Simulation summary

When PrMgRh (Pnma) is calculated with DFT (r2SCAN), the interband ε2 (0.5 eV) is 61, the interband ε2 (0.75 eV) is 46, the interband ε2 (1 eV) is 35, the interband ε2 (1.25 eV) is 29, the interband ε2 (1.5 eV) is 22 and the interband ε2 (2 eV) is 23.
When LaPtSi (P-6m2) is calculated with DFT (r2SCAN), the interband ε2 (3 eV) is 6.9 and the interband ε2 (5 eV) is 8.2.
When BaSrCa2Ag4 (R-3m) is calculated with DFT (r2SCAN), the interband ε2 (3 eV) is 6.4 and the interband ε2 (5 eV) is 3.4.
When Ti2TaZn (P4/mmm) is calculated with DFT (r2SCAN), the interband ε2 (3 eV) is 18 and the interband ε2 (5 eV) is 6.4.
We ran DFT (r2SCAN) on CaIrGe3 (I4mm) and found that its interband ε2 (0.5 eV) is 42, its interband ε2 (0.75 eV) is 36, its interband ε2 (1 eV) is 35, its interband ε2 (1.25 eV) is 37, its interband ε2 (1.5 eV) is 45 and its interband ε2 (2 eV) is 14.
We ran DFT (r2SCAN) on Ca2AuZnSn2 (P-6m2) and found that its interband ε2 (3 eV) is 8.6 and its interband ε2 (5 eV) is 5.7.
When Au6GaBi (P4/mmm) is calculated with DFT (r2SCAN), the interband ε2 (0.5 eV) is 67, the interband ε2 (0.75 eV) is 75, the interband ε2 (1 eV) is 68, the interband ε2 (1.25 eV) is 39, the interband ε2 (1.5 eV) is 33 and the interband ε2 (2 eV) is 20.
We ran DFT (r2SCAN) on YNb2Ir2 (I4/mmm) and found that its interband ε2 (3 eV) is 14 and its interband ε2 (5 eV) is 15.
When Zr6AgAl (I4/mmm) is calculated with DFT (r2SCAN), the interband ε2 (3 eV) is 14 and the interband ε2 (5 eV) is 8.3.
When Mg3NiRh2In3 (P-62m) is calculated with DFT (r2SCAN), the interband ε2 (0.5 eV) is 94, the interband ε2 (0.75 eV) is 45, the interband ε2 (1 eV) is 33, the interband ε2 (1.25 eV) is 25, the interband ε2 (1.5 eV) is 21 and the interband ε2 (2 eV) is 15.
We ran DFT (r2SCAN) on Ni5CuGa4 (P4/mmm) and found that its interband ε2 (3 eV) is 6.7 and its interband ε2 (5 eV) is 11.
We ran r2SCAN+rVV10 on RbK2SnSb3 (Cm) and found that its interband ε2 (0.5 eV) is 1.3, its interband ε2 (0.75 eV) is 0.86, its interband ε2 (1 eV) is 0.72, its interband ε2 (1.25 eV) is 2.2, its interband ε2 (1.5 eV) is 3.1 and its interband ε2 (2 eV) is 5.9.
When SrPtGeSi (Cmcm) is calculated with DFT (r2SCAN), the interband ε2 (0.5 eV) is 42, the interband ε2 (0.75 eV) is 23, the interband ε2 (1 eV) is 23, the interband ε2 (1.25 eV) is 15, the interband ε2 (1.5 eV) is 15 and the interband ε2 (2 eV) is 9.8.
We ran DFT (r2SCAN) on ScPt2Si (Cmcm) and found that its interband ε2 (0.5 eV) is 14, its interband ε2 (0.75 eV) is 12, its interband ε2 (1 eV) is 10, its interband ε2 (1.25 eV) is 13, its interband ε2 (1.5 eV) is 15 and its interband ε2 (2 eV) is 20.
We ran DFT (r2SCAN) on La3Pd2Cu4 (C2/m) and found that its interband ε2 (3 eV) is 12 and its interband ε2 (5 eV) is 5.8.
We ran DFT (r2SCAN) on RuZn2Ga (P21/m) and found that its interband ε2 (0.5 eV) is 28, its interband ε2 (0.75 eV) is 17, its interband ε2 (1 eV) is 15, its interband ε2 (1.25 eV) is 17, its interband ε2 (1.5 eV) is 19 and its interband ε2 (2 eV) is 20.
We ran DFT (r2SCAN) on LaMg5Ga2 (Immm) and found that its interband ε2 (0.5 eV) is 45, its interband ε2 (0.75 eV) is 30, its interband ε2 (1 eV) is 35, its interband ε2 (1.25 eV) is 40, its interband ε2 (1.5 eV) is 38 and its interband ε2 (2 eV) is 25.
We ran DFT (r2SCAN) on SrIrAl3 (Imma) and found that its interband ε2 (3 eV) is 16 and its interband ε2 (5 eV) is 6.6.
When Ba2IrPdGe (P4/nmm) is calculated with DFT (r2SCAN), the interband ε2 (0.5 eV) is 30, the interband ε2 (0.75 eV) is 20, the interband ε2 (1 eV) is 12, the interband ε2 (1.25 eV) is 17, the interband ε2 (1.5 eV) is 14 and the interband ε2 (2 eV) is 12.
We ran DFT (r2SCAN) on Cr7Se8 (C2/m) and found that its interband ε2 (0.5 eV) is 50, its interband ε2 (0.75 eV) is 24, its interband ε2 (1 eV) is 15, its interband ε2 (1.25 eV) is 11, its interband ε2 (1.5 eV) is 8.1 and its interband ε2 (2 eV) is 4.7.
We ran DFT (r2SCAN) on Ni2RhAu (P4/mmm) and found that its interband ε2 (3 eV) is 12 and its interband ε2 (5 eV) is 5.0.
When K2CoBr6 (R-3m) is calculated with r2SCAN+U+rVV10, the interband ε2 (3 eV) is 4.2 and the interband ε2 (5 eV) is 1.4.
We ran DFT (r2SCAN) on LaIn2Sn2 (Cmcm) and found that its interband ε2 (0.5 eV) is 137, its interband ε2 (0.75 eV) is 89, its interband ε2 (1 eV) is 61, its interband ε2 (1.25 eV) is 40, its interband ε2 (1.5 eV) is 31 and its interband ε2 (2 eV) is 22.
When Y5MgAl4 (P4/mmm) is calculated with DFT (r2SCAN), the interband ε2 (3 eV) is 13 and the interband ε2 (5 eV) is 4.0.
We ran DFT (r2SCAN) on Sc2Pd9Sb (P4/mmm) and found that its interband ε2 (0.5 eV) is 60, its interband ε2 (0.75 eV) is 44, its interband ε2 (1 eV) is 40, its interband ε2 (1.25 eV) is 25, its interband ε2 (1.5 eV) is 24 and its interband ε2 (2 eV) is 28.
When NdPd2As2 (I4/mmm) is calculated with DFT (r2SCAN), the interband ε2 (3 eV) is 11 and the interband ε2 (5 eV) is 7.1.
We ran DFT (r2SCAN) on Ba2Mg4AgIn3 (P-4m2) and found that its interband ε2 (0.5 eV) is 69, its interband ε2 (0.75 eV) is 44, its interband ε2 (1 eV) is 34, its interband ε2 (1.25 eV) is 24, its interband ε2 (1.5 eV) is 16 and its interband ε2 (2 eV) is 11.
We ran DFT (r2SCAN) on Hf2MoGa (P4/mmm) and found that its interband ε2 (0.5 eV) is 44, its interband ε2 (0.75 eV) is 26, its interband ε2 (1 eV) is 20, its interband ε2 (1.25 eV) is 17, its interband ε2 (1.5 eV) is 18 and its interband ε2 (2 eV) is 24.
We ran DFT (r2SCAN) on AuTa2S4 (Imm2) and found that its interband ε2 (0.5 eV) is 0.69, its interband ε2 (0.75 eV) is 0.13, its interband ε2 (1 eV) is 0.04, its interband ε2 (1.25 eV) is 0.08, its interband ε2 (1.5 eV) is 0.11 and its interband ε2 (2 eV) is 6.1.
We ran DFT (r2SCAN) on Ta3NbRu (C2/m) and found that its interband ε2 (0.5 eV) is 116, its interband ε2 (0.75 eV) is 69, its interband ε2 (1 eV) is 51, its interband ε2 (1.25 eV) is 45, its interband ε2 (1.5 eV) is 39 and its interband ε2 (2 eV) is 28.
We ran DFT (r2SCAN) on RhPdBi2 (P-3m1) and found that its interband ε2 (3 eV) is 12 and its interband ε2 (5 eV) is 5.8.
When TaRu3Si2 (P4/mmm) is calculated with DFT (r2SCAN), the interband ε2 (3 eV) is 16 and the interband ε2 (5 eV) is 11.